Computed values

phonons alone in r²SCAN, at 300 K predicts that NaAu (sodium auride) (#194) has a r2SCAN electron mean free path at 300 K of 15.8 nm.